Simulation summary

Compound	Symmetry	Case	Method	Phonon frequency below which 50% of the heat is carried [cm⁻¹]	Phonon frequency below which 90% of the heat is carried [cm⁻¹]
KNaS	Pnma, No. 62	absolute temperature 300 K	r2SCAN	57	165
CaY₂Se₄	Imma, No. 74	absolute temperature 300 K	r2SCAN+rVV10	47	133
Al₂SbP	I4̄2d, No. 122	absolute temperature 600 K	r2SCAN+rVV10	44	100
VMo₃Se₈	P6̄m2, No. 187	absolute temperature 300 K	r2SCAN+rVV10	67	125
Rb₆OTe₂	P3̄m1, No. 164	absolute temperature 300 K	r2SCAN+rVV10	30	76
mullite-type LaMn₂O₅	-	absolute temperature 600 K	r2SCAN+U	63	191
Zn2CoWO6	R3	at 300 K	r2SCAN+U	56	250
ν-DyBO₃	-	absolute temperature 300 K	r2SCAN	61	171
GaVO4	Cmcm	at 300 K	r2SCAN	78	224
BaMg₂P₂	P3̄m1, No. 164	absolute temperature 300 K	r2SCAN+rVV10	56	198
RuSiP3O11	R-3c	at 600 K	r2SCAN	57	213
Cu₂MoSe₄	P4̄2m, No. 111	absolute temperature 300 K	r2SCAN+rVV10	41	89
MgRuIrO6	P-31c	at 600 K	r2SCAN	72	186
Rb₂Pd₃S₄	Fmmm, No. 69	absolute temperature 600 K	r2SCAN	89	159
NbO₂	I4₁/a, No. 88	absolute temperature 300 K	r2SCAN	80	206
ZnWO₄	C2/c, No. 15	absolute temperature 600 K	r2SCAN+rVV10	55	299